Computed values

Within MACE-MPA-0 (machine-learned potential), fcc Au is found to have a volume of the conventional unit cell (4 atoms) of 72.33 Å³.